Simulation summary

Calculations on the β-Ga₂O₃(001)/Ca₂N interface with r²SCAN with HSE06 band edges (remark: this method failed its lab check) yield an electron Schottky barrier of -0.05 eV and a hole Schottky barrier of 4.24 eV.